Computed values

According to PET-OMat-S (machine-learned potential), MnPt5 (P4/mmm, No. 123) (remark: not the ground state) has a unit cell volume (Z = 1) of 91.64 Å³.
According to EAM (force field), Ni2Co5Fe7 (P2/m, No. 10) has a volume of the conventional unit cell (14 atoms) of 159.8 Å³.
At the r2SCAN level, Sc3SbTe3 (Amm2, No. 38) shows a conventional cell volume (14 atoms) of 402.9 Å³.
At the LDA level, willemite-II Si3N4 (I-43d) shows a unit cell volume (28 atoms) of 264.0 Å³.
According to PET-OMAD-S (machine-learned potential), VZr2CN2 (P3m1, No. 156) has a cell volume of 65.17 Å³ and a number of atoms in the cell of 6.
According to r2SCAN, BiAlCsH (P3m1, No. 156) has a cell volume V of 121.8 Å³ and a number of atoms in the cell of 4.
At the PET-OMat-S (machine-learned potential) level, Al2Ga3Zr3 (Pmmm, No. 47) shows a unit cell volume of 147.6 Å³ and a number of formula units Z of 1.
At the MS-B86bl level, SnVTi2 (P4/mmm, No. 123) shows a unit cell volume of 68.04 Å³ and a number of formula units Z of 1.
According to PBEsol, Ho2CsTe3 (R3m, No. 160) has a unit cell volume (hexagonal axes, Z = 3) of 605.9 Å³.
At the r²SCAN+rVV10 level, C4H14CdCl2N2O5S (P21) shows a unit cell volume of 567.2 Å³ and a number of atoms in the cell of 58.
At the r²SCAN+rVV10 level, AgNaSb2 (P21/m, No. 11) shows a unit cell volume of 208.6 Å³, a number of formula units Z of 2 and a volume per atom of 26.08 Å³.
According to r²SCAN+rVV10, CsRb3Cd4Cl12 (Pm) has a volume of the unit cell of 552.6 Å³ and a number of formula units Z of 1.
According to SevenNet-0 (machine-learned potential), LiBeAs (P4/nmm) has a cell volume of 87.28 Å³, a number of atoms in the cell of 6 and a volume per atom of 14.55 Å³.
At the PBE level, Al2PCl (R-3m, No. 166) shows a cell volume V (hexagonal axes, 12 atoms) of 237.0 Å³ and a volume per atom of 19.75 Å³.
According to r²SCAN+rVV10, Mo3CsTe6 (P21/m, No. 11) has a unit cell volume of 653.4 Å³ and a number of atoms in the cell of 20.
According to LDA, Cs3LaLu2S6 (Cm) has a cell volume V (Z = 2) of 659.6 Å³.
According to MACE-MPA-0 (machine-learned potential), TaSbSe5 (I4mm, No. 107) has a volume of the unit cell of 662.8 Å³, a number of atoms in the cell of 14 and a volume per atom of 47.35 Å³.
At the r²SCAN+rVV10 level, Pd2Te2I (Cmmm, No. 65) shows a unit cell volume of 252.5 Å³, a number of formula units Z of 2 and a volume per atom of 25.25 Å³.
According to SevenNet-l3i5 (machine-learned potential), Ag3AsO4 (P-43n) has a volume of the conventional unit cell (16 atoms) of 243.7 Å³ and a volume per atom of 15.23 Å³.
At the r2SCAN level, Co2Nb4C (Fd-3m, No. 227) shows a unit cell volume of 1595 Å³ and a number of atoms in the cell of 112.
At the PW91 level, PbZrBa2O6 (P4/mmm, No. 123) shows a cell volume V (Z = 1) of 159.2 Å³ and a volume per atom of 15.92 Å³.
At the r2SCAN level, Ca2Cu6Ge5 (I4/mmm) shows a conventional cell volume of 432.9 Å³ and a number of atoms in the cell of 26.
At the r²SCAN+D3(BJ) level, CaMg5Y4 (P4/mmm) shows a volume of the unit cell of 278.1 Å³, a number of formula units Z of 1 and a volume per atom of 27.81 Å³.
According to r2SCAN, YOSe (P4/nmm, No. 129) has a unit cell volume (Z = 2) of 111.5 Å³.